MACE-MPA-0 (machine-learned potential) gives CuMgCsSe₂ (Cmme) a bulk elastic modulus of 15 GPa.
PBEsol gives InPdTi₆ (Pm3̄) a bulk elastic modulus of 132 GPa.